Simulation summary

NiTcO$_3$ (nickel technetium oxide) (space group R3c)
functional: r²SCAN+U fit to orders
mean-field Néel temperature by the fit to orders: 533 K

ZrNi$_3$H$_4$ (zirconium nickel hydride) (space group P$\bar{4}$3m)
functional: r2SCAN
density: 6.88 g/cm³
energy above competing phases: 123 meV/atom
cohesive energy: 3.81 eV/atom

NiCoCl4 (space group P2/m)
functional: r²SCAN+U
largest atomic moment: 2.66 μB
magnetisation: 0.10 T
lead of parallel spins over the best other order: -32 meV per magnetic atom

MgSiN$_2$ (space group Pmc2$_1$)
functional: r²SCANh
energy of formation: -1.31 eV/atom

TiSnF6 (space group R-3)
functional: r²SCAN+U
net moment: 0.00 μB/atom

ilmenite-type ZnGeO$_3$ (space group R$\bar{3}$)
functional: r2SCAN
hole mass in the lightest direction: 1.87 mₑ
hole mass in the heaviest direction: 4.49 mₑ
holes' distance to the next band at their edge: 0.32 eV
electrons' least distance to the next band, among the states near their edge: 3.66 eV
holes' least distance to the next band, among the states near their edge: 0.00 eV

intermetallic NbCr$_2$Al (space group P4$_2$/mmc), wavelength: 633, thickness: 10
functional: PBEsol
chroma C*: 3
share of sunlight that a flat surface absorbs: 34 %
transmittance of daylight through a film 10 nm thick: 11 %
width of the hyperbolic range of photon energy: 0.00 eV
contrast of the reflectance between polarisations at 633 nm: 5 points
mean absorption of a small sphere in water from 400 to 700 nm: 10.3 μm² per μm³

kotulskite (PdTe) (space group P6$_3$/mmc)
functional: PBEsol
resistivity times mean free path, ρλ (along c): 6.761 10⁻¹⁶ Ω m²